Simulation summary

G0W0 from HSE06 with spin-orbit coupling gives chalcopyrite CdSnAs2 (I-42d) an E_inv (G0W0, negative for inverted bands) of 0.22 eV and a G0W0 class margin of 0.22 eV.